Within rigid-ion Morse (force field), Mg3Zn5O8 (space group P3m1) is found to have a volume of the unit cell of 188.6 Å³ and a number of formula units Z of 1.

Within r²SCAN, Ga2Al3As3Sb2 (space group Imm2) is found to have a volume of the unit cell of 506.1 Å³ and a number of atoms in the cell of 20.

Within r²SCAN, K2AcLaTe4 (space group P2/m) is found to have a volume of the unit cell of 324.3 Å³, a number of formula units Z of 1 and a volume per atom of 40.54 Å³.

AgCu7O4 (space group P2/m) was studied in MACE-MPA-0+D3(BJ) (machine-learned potential), where its volume of the unit cell (12 atoms) equals 158.6 Å³.

GeZrO3 (space group Pm-3m) was studied in MACE-MPA-0 (machine-learned potential), where its volume of the unit cell (5 atoms) equals 71.75 Å³.

roquesite (CuInS2) was studied in AM05, where its volume of the unit cell (16 atoms) equals 334.7 Å³.

Within LDA, ZnGeSbAs (space group I212121) is found to have a volume of the unit cell (Z = 4) of 396.7 Å³ and a volume per atom of 24.80 Å³.

Pb2CdTe3 (space group P-3m1) was studied in r²SCAN, where its volume of the unit cell (Z = 1) equals 195.3 Å³.

Within MACE-MPA-0 (machine-learned potential), Ru2Rh3Al5 (space group P4/mmm) is found to have a volume of the unit cell of 135.5 Å³ and a number of formula units Z of 1.

BaYPt (space group P4/nmm) was studied in r²SCAN, where its volume of the unit cell equals 188.6 Å³, its number of formula units Z equals 2 and its volume per atom equals 31.43 Å³.

SmCuOTe (space group P4/nmm) was studied in r²SCAN, where its volume of the unit cell (8 atoms) equals 154.5 Å³.

Sr4Pd2Bi5 (space group P2/m) was studied in r2SCAN+rVV10, where its volume of the unit cell equals 344.4 Å³, its number of formula units Z equals 1 and its volume per atom equals 31.31 Å³.

Cs2ZrBr3Cl3 (space group P1) was studied in PET-OMAD-S (machine-learned potential), where its volume of the unit cell (Z = 1) equals 293.1 Å³ and its volume per atom equals 32.57 Å³.

NaMgAsTe3 (space group P2_1/m) was studied in r2SCAN+rVV10, where its volume of the unit cell equals 359.9 Å³, its number of formula units Z equals 2 and its volume per atom equals 29.99 Å³.

Ti6Mn3TlCd2 (space group Cmmm) was studied in PBEsol, where its volume of the unit cell equals 373.5 Å³ and its number of atoms in the cell equals 24.

Within r²SCAN, Pd8In2Ge (space group Immm) is found to have a volume of the unit cell (22 atoms) of 356.2 Å³.